We ran DFT-r2SCAN on In1 O6 Rh1 Sr3 (R-3c) and found that its electron mass (in the ab plane) is 0.50 m_e and its electron mass (along c) is 0.39 m_e.